{"formula": "PtCo₃Fe", "sg": "P2₁/m", "case": "-1.5% (001) biaxial strain", "xc": "PBEsol", "maximum first-shell bond length around cobalt [angstrom]": 2.715, "(001) out-of-plane strain [%]": 1.583}